| Crystal | Space group | Case | Functional | Result |
|---|---|---|---|---|
| BaPt2GeBi (010) surface | P21/m, no. 11 | 7.0 Å film | HISS+SOC | density of states within about 0.2 eV of the Fermi energy 0.388 states/eV per atom |
| Sr2NF (strontium nitride fluoride) | Fd-3m, no. 227 | hydrogen at an interstitial site (H(i)) | DD-RSH-CAM | (+/-) level relative to the valence band maximum 2.04 eV; (+/-) level's depth below the conduction band minimum 1.26 eV |
| MoBe2CsF8 | R-3, no. 148 | - | r2SCAN+U | m_e* (DOS) 30 m_0; effective density of states in the conduction band at room temperature 4.2e+21 cm⁻³; energy difference from the first conduction band to the next with the same spin 0.00 eV; energy separation to the opposite-spin conduction band minimum 0.14 eV; hole DOS mass m_dh 23 m_0; VB effective density of states at room temperature 2.8e+21 cm⁻³ |
| layered perovskite strontium pyroniobate | Cmc21, no. 36 | - | r2SCAN | electron band mass 1.40 m_0 |
| Al2Zn3Se6 | R3, no. 146 | - | r2SCAN | bulk modulus K 46 GPa |
| AlZnAsSe | R3m, no. 160 | aluminum-site vacancy (V(Al)) | r2SCAN with HSE06 band edges | acceptor ionization energy (0/-) 0.82 eV; (0/-) level's depth below the conduction band minimum 1.60 eV; (2-/3-) level relative to the valence band maximum 1.84 eV; (2-/3-) level's depth below the conduction band minimum 0.57 eV |
| RuSrO4Cl | P-1, no. 2 | - | r2SCAN | m_e* (DOS) 5.7 m_0; effective density of states in the conduction band at room temperature 3.5e+20 cm⁻³; energy difference from the first conduction band to the next with the same spin 0.02 eV; energy separation to the opposite-spin conduction band minimum 0.24 eV; m_h 8.5 m_0; hole DOS mass m_dh 6.3 m_0 |
| Ca2SiS4 (calcium thiosilicate) | Pnma, no. 62 | fluorine incorporated on the sulfur sublattice (F(S)), site 8d at 0.17 0.54 0.27, in the growth that favours it most | r2SCAN with HSE06 band edges | formation energy (E_F = E_g/2) 1.19 eV |
| Ga3FeLa4O12 | P-1, no. 2 | - | r2SCAN+U | mean net atomic charge of La from Bader analysis 2.16 e; mean net atomic charge of Fe from Bader analysis 1.91 e; mean net atomic charge of Ga from Bader analysis 1.99 e; mean net atomic charge of O from Bader analysis -1.38 e |
| TlNiRuCl6 | P312 | - | HSE06 | largest unsigned sphere-projected magnetic moment among nickel sites 1.68 μB; largest unsigned sphere-projected magnetic moment among ruthenium sites 0.74 μB |
| Ba2In2O5 | Ima2 | - | r2SCAN | refractive index for polarisation parallel to the a-axis 2.094; refractive index for light polarized along the b axis 2.017; n_c 2.011 |
| Ir3Y4Ge | Pmm2, no. 25 | - | r2SCAN | per-atom electron population of the occupied Y(4d) states 2.0; normalized first moment of the occupied Y 4d projected density of states about E_F -2.24 eV; per-atom electron population of the occupied Ir(5d) states 8.2; normalized first moment of the occupied Ir 5d projected density of states about E_F -2.36 eV; per-atom electron population of the occupied Ge(4s) states 1.4; normalized first moment of the occupied Ge 4s projected density of states about E_F -8.95 eV |
| TiGa4O8 | C2/m, no. 12 | nitrogen incorporated on the oxygen sublattice (N(O)), site 4i at 0.35 0 0.54 | r2SCAN with HSE06 band edges | zero-phonon line for electron capture in charge state 0 2.66 eV; Franck-Condon shift d_FC for capture of an electron by a center of charge 0 1.12 eV; mean energy of the phonons coupled to electron capture by a center of charge 0 58 meV; Huang–Rhys factor (lower bound) for electron capture in the 0 charge state 19.3; classical NMP barrier (e⁻ capture, initial charge state 0) 0.52 eV; peak photon energy emitted if electron capture by the 0 charge state is radiative 1.53 eV |
| rock-salt LiF(100) deposited on cubic LaAlO3(100), fit 3 | - | - | r2SCAN+rVV10 | separation work 1.42 J/m2; d_min (film–substrate) 1.92 Å; potential step due to the interface dipole -1.09 eV |
| La3IrSn3 | C2/m | - | r2SCAN | minimum iridium–tin bond distance d_min 2.71 Å; smallest tin–tin separation d_min 2.97 Å; minimum lanthanum–iridium bond distance d_min 3.13 Å; minimum lanthanum–tin bond distance d_min 3.28 Å |
| W3Nb2V | P4/mmm, no. 123 | - | SCAN+rVV10 | density of states within about 0.2 eV of the Fermi energy 0.678 states/eV per atom |
| SbAlCl6 | C2/m | -0.5% biaxial strain in the (010) plane | r2SCAN50 | calculated bandgap 7.09 eV |
| ZrSc3 | Cmmm, no. 65 | - | r2SCAN | mean atomic volume 24.2 Å^3/atom |
| Sn2CrBaF8 | P-1, no. 2 | - | r2SCAN+U+rVV10 | mean atomic volume 15.3 Å^3/atom |
| PtMg5 | Pmma, no. 51 | - | r2SCAN | ε_1 at 633 nm -21; dielectric loss factor ε″ at 633 nm wavelength 9.5 |
| FeSrTeO6 | P-31c, no. 163 | - | r2SCAN+U shifted to the HSE06 gap | calculated optical absorption onset relative to E_g 0.12 eV; photon energy hν at the 10 per micron onset of direct absorption 1.91 eV; α_direct at λ = 589 nm 8.5 per μm; ideal solar cell efficiency for a 0.5 μm thick absorber with direct absorption only 22.2 % |
| ScMnCo4 | F-43m | - | r2SCAN | magnetic moment per atom 1.65 μB/atom |
| AgTe2S | Cm, no. 8 | - | r2SCAN+rVV10 | stiffness matrix element C46 1.0 GPa |
| SrGaF6 | R-3m | - | r2SCAN | plasma frequency 1.13 eV; √⟨v_F²⟩ 1.02 ×10⁵ m/s; resistivity–mean free path product (ρλ) 45.3 ×10⁻¹⁶ Ω m²; minimum plasma frequency 0.32 eV; largest principal plasma frequency 1.37 eV; ρλ product along the best axis 31.4 ×10⁻¹⁶ Ω m² |